Calculated properties

| Compound | Space group | System | Method | Remark | Classical NMP hole-capture barrier (initial charge state -1) [eV] |
|---|---|---|---|---|---|
| ordered GeSe0.25S0.75 | P-1 | F_Se center | r2SCAN+rVV10 with HSE06 band edges | further charges may be stable | 0.25 |